Simulation summary

r²SCAN predicts that Re3CsO6F10 (space group P-1) has an electron effective mass along [10−1] of 12 m_e.
r²SCAN on a learned potential's paths predicts that nitrogen interstitial migration in Ti4AlN3 (space group P63/mmc) (path: the easiest) has a barrier height for migration of 1.90 eV.
r²SCAN+U predicts that CoZn3Ca8Si8O28 (space group P-4) has a ρ_calc of 3.40 g cm⁻³ and a formation energy with respect to competing phases of 9 meV atom⁻¹.
r²SCAN predicts that Y2Ca3Sb4 (space group Pna21) has a formation enthalpy of -1.3 eV/atom.
r²SCAN predicts that SnAuCu4 (space group F-43m) has an elastic stiffness constant C11 of 167 GPa, an elastic stiffness constant C12 of 114 GPa and an elastic stiffness constant C44 of 38.5 GPa.
MS2 predicts that AgPdI3O9 (space group P-1) has an a-axis lattice constant of 7.258 Å, a cell parameter along the b axis of 8.282 Å, a lattice constant c of 8.425 Å, a unit cell angle ∠(b, c) of 63.19 deg, a crystallographic angle β of 76.54 deg and a lattice angle γ of 82.98 deg.
r²SCAN gives Zn3Ho (space group Pnma) (remark: metallic, and in good metals electrons carry most of the heat) an electronic thermal conductivity κ_e at 300 K estimated using the Wiedemann-Franz law of 21 W/m·K, a Pugh's ductility index (B/G) of 1.83, a compressional wave velocity of 4.14 km s⁻¹, a shear sound velocity of 2.33 km s⁻¹, an average speed of sound of 2.59 km s⁻¹, a Debye temperature of 296 K and a κ_L,min of 0.72 W/m·K.
r²SCAN+U predicts that CrAlZnO4 (space group Imma) has a dν/dP of the highest-wavenumber mode of 4.6 cm-1/GPa, a Grüneisen constant of the highest-frequency vibration of 1.28, a lowest mode Grüneisen parameter γ_i, excluding modes below 50 cm-1 of -0.03 and an incompressibility of 205 GPa.